Nd replacing Ge in gamma-Ge3N4 (Wyckoff position 8a at (0.12, 0.12, 0.12), chemical potentials set by the host's decomposition phases) was studied in r2SCAN with HSE06 band edges, where its formation energy (charge +2, Fermi level at VBM) equals 4.48 eV and its formation energy (charge -1, Fermi level at VBM) equals 6.30 eV.
A Cd-site vacancy in monoclinic CaCdSn2Se4 (P2/m) (growth conditions most conducive to defect formation) was studied in r2SCAN+rVV10 with HSE06 band edges, where its formation energy (charge 0, Fermi level at VBM) equals -0.04 eV, its formation energy (charge -1, Fermi level at VBM) equals -0.04 eV and its formation energy (charge -2, Fermi level at VBM) equals -0.04 eV.
Within r2SCAN+rVV10 with HSE06 band edges, Y replacing Th in tetragonal ThCl4 (I4_1/amd) (growth conditions most conducive to defect formation) (remark: further charges may be stable) is found to have a formation energy (charge 0, Fermi level at VBM) of 1.36 eV and a formation energy (charge -1, Fermi level at VBM) of 2.72 eV.
Within r2SCAN with HSE06 band edges, N replacing O in pyrochlore Lu2Sn2O7 (Wyckoff position 48f (0.41, 0.12, 0.12), at the chemical potential limit most favorable to the defect) is found to have a formation energy (charge +2, Fermi level at VBM) of 0.92 eV, a formation energy (charge +1, Fermi level at VBM) of 2.06 eV, a formation energy (charge 0, Fermi level at VBM) of 3.26 eV and a formation energy (charge -1, Fermi level at VBM) of 5.24 eV.
An O interstitial in orthorhombic PbO (growth conditions most conducive to defect formation) was studied in r2SCAN+rVV10 with HSE06 band edges, where its formation energy (charge +2, Fermi level at VBM) equals 0.00 eV, its formation energy (charge +1, Fermi level at VBM) equals 0.83 eV, its formation energy (charge 0, Fermi level at VBM) equals 1.30 eV and its formation energy (charge -2, Fermi level at VBM) equals 4.83 eV.
Within r2SCAN with HSE06 band edges, an O-site vacancy in tetragonal WO3 (P-42_1m) (4e site at (0.24, 0.74, 0.51), most favorable growth conditions for the defect) (remark: further charges may be stable; The perfect crystal gains by a distortion that a defect or a carrier set off in another calculation, so it is probably unstable at 0 K, and these numbers are for the undistorted form) is found to have a formation energy (charge +2, Fermi level at VBM) of -3.44 eV.
Within r2SCAN with HSE06 band edges, a Rh interstitial in 3R-CuRhO2 (growth conditions most conducive to defect formation) is found to have a formation energy (charge +2, Fermi level at VBM) of 1.98 eV, a formation energy (charge +1, Fermi level at VBM) of 2.47 eV and a formation energy (charge 0, Fermi level at VBM) of 3.58 eV.
Within r2SCAN+rVV10 with HSE06 band edges, O on As's site in chalcopyrite MgSnAs2 (I-42d) (in the growth that favours it most) is found to have a formation energy (charge +1, Fermi level at VBM) of 2.52 eV, a formation energy (charge 0, Fermi level at VBM) of 2.78 eV and a formation energy (charge -1, Fermi level at VBM) of 3.56 eV.
A Ta-site vacancy in double perovskite Ba2InTaO6 (growth conditions most conducive to defect formation) was studied in r2SCAN with HSE06 band edges, where its formation energy (charge +2, Fermi level at VBM) equals 3.56 eV, its formation energy (charge 0, Fermi level at VBM) equals 6.57 eV, its formation energy (charge -1, Fermi level at VBM) equals 8.28 eV and its formation energy (charge -2, Fermi level at VBM) equals 10.55 eV.
Vanadium replacing Ti in monoclinic TiSnO3 (P2_1/m) (growth conditions most conducive to defect formation) was studied in r2SCAN+rVV10 with HSE06 band edges (remark: further charges may be stable), where its formation energy (charge -1, Fermi level at VBM) equals 2.13 eV, its formation energy (charge -2, Fermi level at VBM) equals 4.77 eV and its formation energy (charge -3, Fermi level at VBM) equals 7.37 eV.
S on O's site in AlGeO3 (P-31m) (in the growth that favours it most) was studied in r2SCAN with HSE06 band edges (remark: further charges may be stable), where its formation energy (charge 0, Fermi level at VBM) equals 1.85 eV.
A La-site vacancy in orthorhombic La3GaO6 (Cmc2_1) (8b (0.19 0.39 0.04), allowed μi giving the lowest defect E_form) was studied in r2SCAN with HSE06 band edges, where its formation energy (charge +3, Fermi level at VBM) equals 2.94 eV, its formation energy (charge +2, Fermi level at VBM) equals 3.17 eV, its formation energy (charge +1, Fermi level at VBM) equals 3.92 eV, its formation energy (charge 0, Fermi level at VBM) equals 4.99 eV, its formation energy (charge -1, Fermi level at VBM) equals 6.56 eV and its formation energy (charge -2, Fermi level at VBM) equals 8.59 eV.